Simulation summary

1. C$_{20}$H$_{12}$FeN$_8$Pd (space group P$\bar{1}$), p-type carriers: r²SCAN+SOC Seebeck coefficient S at T = 900 K and doping concentration 1e+18 cm⁻³ 792 μV K⁻¹, Seebeck coefficient S at T = 900 K and doping concentration 1e+19 cm⁻³ 594 μV K⁻¹, Seebeck coefficient S at T = 900 K and doping concentration 1e+20 cm⁻³ 396 μV K⁻¹, Seebeck coefficient S at T = 900 K and doping concentration 1e+21 cm⁻³ 200 μV K⁻¹
2. Ca2TiSnSi2O10 (space group P-1), holes: HSE06+SOC Seebeck coefficient S at T = 900 K and doping concentration 1e+18 cm⁻³ 827 μV K⁻¹, Seebeck coefficient S at T = 900 K and doping concentration 1e+19 cm⁻³ 629 μV K⁻¹, Seebeck coefficient S at T = 900 K and doping concentration 1e+20 cm⁻³ 430 μV K⁻¹, Seebeck coefficient S at T = 900 K and doping concentration 1e+21 cm⁻³ 232 μV K⁻¹
3. KZn2(BO3)Cl2 (space group R32), electrons: HSE06+SOC Seebeck coefficient S at T = 900 K and doping concentration 1e+18 cm⁻³ -546 μV K⁻¹, Seebeck coefficient S at T = 900 K and doping concentration 1e+19 cm⁻³ -349 μV K⁻¹, Seebeck coefficient S at T = 900 K and doping concentration 1e+20 cm⁻³ -165 μV K⁻¹
4. rhombohedral Sb$_2$Te$_3$, negative charge carriers (e⁻): HSE06+SOC Seebeck coefficient S at T = 900 K and doping concentration 1e+19 cm⁻³ -67 μV K⁻¹, Seebeck coefficient S at T = 900 K and doping concentration 1e+20 cm⁻³ -154 μV K⁻¹
5. Li$_3$NbO$_4$ (space group Pmn2$_1$), negative charge carriers (e⁻): r²SCAN+SOC (remark: The electrons are so heavy that they may hop rather than move in bands, which the calculation assumes) Seebeck coefficient S at T = 900 K and doping concentration 1e+18 cm⁻³ -857 μV K⁻¹, Seebeck coefficient S at T = 900 K and doping concentration 1e+19 cm⁻³ -659 μV K⁻¹, Seebeck coefficient S at T = 900 K and doping concentration 1e+20 cm⁻³ -461 μV K⁻¹, Seebeck coefficient S at T = 900 K and doping concentration 1e+21 cm⁻³ -263 μV K⁻¹
6. BaSb$_2$O$_6$ (space group P$\bar{3}$1m), p-type carriers: HSE06+SOC Seebeck coefficient S at T = 900 K and doping concentration 1e+18 cm⁻³ 896 μV K⁻¹, Seebeck coefficient S at T = 900 K and doping concentration 1e+19 cm⁻³ 698 μV K⁻¹, Seebeck coefficient S at T = 900 K and doping concentration 1e+20 cm⁻³ 500 μV K⁻¹, Seebeck coefficient S at T = 900 K and doping concentration 1e+21 cm⁻³ 301 μV K⁻¹
7. Cu$_2$WSe$_4$ (space group P$\bar{4}$2m), negative charge carriers (e⁻): HSE06+SOC Seebeck coefficient S at T = 900 K and doping concentration 1e+18 cm⁻³ -694 μV K⁻¹, Seebeck coefficient S at T = 900 K and doping concentration 1e+19 cm⁻³ -496 μV K⁻¹, Seebeck coefficient S at T = 900 K and doping concentration 1e+20 cm⁻³ -300 μV K⁻¹, Seebeck coefficient S at T = 900 K and doping concentration 1e+21 cm⁻³ -121 μV K⁻¹
8. BaSrMgP2 (space group Cmc21), electrons: HSE06+SOC Seebeck coefficient S at T = 900 K and doping concentration 1e+18 cm⁻³ -550 μV K⁻¹, Seebeck coefficient S at T = 900 K and doping concentration 1e+19 cm⁻³ -353 μV K⁻¹, Seebeck coefficient S at T = 900 K and doping concentration 1e+20 cm⁻³ -174 μV K⁻¹, Seebeck coefficient S at T = 900 K and doping concentration 1e+21 cm⁻³ -85 μV K⁻¹
9. Li$_5$NBr$_2$ (space group Immm), negative charge carriers (e⁻): HSE06+SOC Seebeck coefficient S at T = 900 K and doping concentration 1e+18 cm⁻³ -512 μV K⁻¹, Seebeck coefficient S at T = 900 K and doping concentration 1e+19 cm⁻³ -316 μV K⁻¹, Seebeck coefficient S at T = 900 K and doping concentration 1e+20 cm⁻³ -142 μV K⁻¹
10. CaCu$_4$P$_2$ (space group P4$_2$/mnm), negative charge carriers (e⁻): r²SCAN+SOC (remark: The undoped crystal's own electrons and holes change the coefficient by 10 μV/K or more up to 10²¹ per cm³ at 300 K, up to 10²¹ at 600 K and up to 10²¹ at 900 K, and the second set's often at heavier doping and lower temperature too. Those values hang on the overlap, and on giving electrons and holes the same relaxation time. r2SCAN can close a real gap) Seebeck coefficient S at T = 900 K and doping concentration 1e+18 cm⁻³ -16 μV K⁻¹, Seebeck coefficient S at T = 900 K and doping concentration 1e+19 cm⁻³ -16 μV K⁻¹, Seebeck coefficient S at T = 900 K and doping concentration 1e+20 cm⁻³ -16 μV K⁻¹, Seebeck coefficient S at T = 900 K and doping concentration 1e+21 cm⁻³ -19 μV K⁻¹
11. BaTiF$_6$ (space group R$\bar{3}$m), negative charge carriers (e⁻): HSE06+SOC (remark: The electrons are so heavy that they may hop rather than move in bands, which the calculation assumes) Seebeck coefficient S at T = 900 K and doping concentration 1e+18 cm⁻³ -875 μV K⁻¹, Seebeck coefficient S at T = 900 K and doping concentration 1e+19 cm⁻³ -677 μV K⁻¹, Seebeck coefficient S at T = 900 K and doping concentration 1e+20 cm⁻³ -478 μV K⁻¹, Seebeck coefficient S at T = 900 K and doping concentration 1e+21 cm⁻³ -279 μV K⁻¹
12. Sr$_2$BiInO$_6$ (space group P2$_1$/c), p-type carriers: r²SCAN+SOC Seebeck coefficient S at T = 900 K and doping concentration 1e+18 cm⁻³ 840 μV K⁻¹, Seebeck coefficient S at T = 900 K and doping concentration 1e+19 cm⁻³ 648 μV K⁻¹, Seebeck coefficient S at T = 900 K and doping concentration 1e+20 cm⁻³ 450 μV K⁻¹, Seebeck coefficient S at T = 900 K and doping concentration 1e+21 cm⁻³ 254 μV K⁻¹